First-principles data

Task: estimate the r²SCAN+rVV10 result for Mg8O7F2 (P-1).
Answer: unit-cell volume (Z = 1) 168.5 Å³

Task: estimate the r²SCAN result for rhombohedral Ti10RbO2N9 (R-3m).
Answer: cell volume (hexagonal axes) 667.3 Å³ and number of formula units Z 3

Task: estimate the r²SCAN+rVV10 result for Bi2MnHfS6 (P21/c).
Answer: volume of the unit cell (Z = 4) 915.6 Å³ and volume per atom 22.89 Å³

Task: estimate the PBEsol result for tetragonal cerium rhodium platinum silicide (CeRhPt4Si) (P4/mmm).
Answer: conventional cell volume 113.5 Å³, number of atoms in the cell 7 and volume per atom 16.21 Å³

Q: What does PBEsol give for AlBN2 (R3m)?
A: The conventional cell volume (hexagonal axes, 12 atoms) is 98.26 Å³ and the volume per atom is 8.188 Å³.

Task: estimate the TM result for tetragonal TaTiGe2As2 (P4mm).
Answer: unit cell volume (Z = 1) 98.32 Å³

Q: What does SevenNet-l3i5+D3(BJ) (machine-learned potential) give for Zn2HfTiO6 (R3)?
A: The unit cell volume (hexagonal axes, 30 atoms) is 329.0 Å³.

Q: What does PBEsol give for tetragonal lanthanum scandium aluminum oxide (La2ScAlO6) (P4/mmm)?
A: The volume of the conventional unit cell is 118.5 Å³, the number of formula units Z is 1 and the volume per atom is 11.85 Å³.

Task: estimate the r²SCAN result for MnCuGa (Imma).
Answer: cell volume V (Z = 4) 166.1 Å³ and volume per atom 13.84 Å³

Q: What does vdW-DF give for orthorhombic cesium copper fluoride (CsCuF5) (Immm)?
A: The unit cell volume is 234.4 Å³ and the number of formula units Z is 2.

Task: estimate the r²SCAN result for orthorhombic calcium metatantalate.
Answer: volume of the conventional unit cell (36 atoms) 446.4 Å³

Q: What does SG4 give for orthorhombic intermetallic Ta5Ru (Cmmm)?
A: The conventional cell volume (Z = 2) is 202.6 Å³.

Task: estimate the HSE06 result for Ni3AuSn2 (P-3m1).
Answer: cell volume 88.10 Å³ and number of formula units Z 1

Task: estimate the PET-OMAD-S (machine-learned potential) result for In (I4/mmm) (remark: doubtful).
Answer: cell volume 51.19 Å³ and number of atoms in the cell 2

Task: estimate the MACE-MPA-0 (machine-learned potential) result for trigonal lithium indium telluride (LiInTe2) (P-3m1).
Answer: unit cell volume 109.4 Å³ and number of atoms in the cell 4

Task: estimate the r²SCAN+rVV10 result for Na3CeBi3Se8 (R-3m).
Answer: volume of the conventional unit cell (hexagonal axes) 1262 Å³ and number of atoms in the cell 45

Task: estimate the r²SCAN result for LiNbO3-type zinc metatitanate (R3c).
Answer: unit-cell volume (hexagonal axes, Z = 6) 308.9 Å³ and volume per atom 10.30 Å³

Q: What does rSCAN give for Cd3SnTe4 (Pm-3m)?
A: The conventional cell volume (Z = 1) is 232.4 Å³ and the volume per atom is 29.05 Å³.

Task: estimate the r²SCAN result for tetragonal CaTiO3 (I4/mcm).
Answer: volume of the unit cell (20 atoms) 225.0 Å³

Q: What does MACE-MPA-0 (machine-learned potential) give for rhombohedral potassium aluminum niobium oxide (KAl2NbO6) (R3)?
A: The unit-cell volume (hexagonal axes, 30 atoms) is 329.5 Å³ and the volume per atom is 10.98 Å³.

Task: estimate the r²SCAN+U result for Dy2AlVO6 (P21/c).
Answer: cell volume V (20 atoms) 213.8 Å³

Task: estimate the r²SCAN+rVV10 result for triclinic In24NiAs7Se48 (P1).
Answer: unit-cell volume (Z = 1) 2171 Å³ and volume per atom 27.14 Å³

Task: estimate the PBE result for cubic PrBaLiTeO6 (F-43m).
Answer: cell volume 518.6 Å³ and number of formula units Z 4

Task: estimate the r²SCAN+rVV10 result for triclinic W2Bi3SbO12 (P1).
Answer: cell volume (18 atoms) 241.9 Å³ and volume per atom 13.44 Å³

Q: What does r²SCAN+rVV10 give for monoclinic strontium indium gallium nitride (Sr2InGaN) (P21/m)?
A: The volume of the unit cell is 256.1 Å³ and the number of formula units Z is 2.

Task: estimate the MS-PBEl result for trigonal intermetallic PtAl5 (P-3m1).
Answer: volume of the conventional unit cell 95.88 Å³ and number of atoms in the cell 6

Task: estimate the r²SCAN result for rhombohedral In5NP4 (R3m).
Answer: unit cell volume (hexagonal axes, Z = 3) 708.9 Å³ and volume per atom 23.63 Å³

Task: estimate the r²SCAN result for tetragonal NiLaBC (P4/nmm).
Answer: volume of the conventional unit cell 111.0 Å³ and number of formula units Z 2

Task: estimate the PBEsol result for CuAu-I GaAlAs2.
Answer: conventional cell volume (4 atoms) 92.00 Å³ and volume per atom 23.00 Å³

Task: estimate the r²SCAN result for Na2FeAuAs2 (P-4m2).
Answer: unit cell volume 121.7 Å³ and number of atoms in the cell 6

Task: estimate the r²SCAN+U result for triclinic barium titanium oxide (BaTi2O4) (P-1).
Answer: cell volume (14 atoms) 203.6 Å³

Q: What does r²SCAN+D4 give for antifluorite potassium sulphide?
A: The volume of the unit cell (12 atoms) is 402.4 Å³.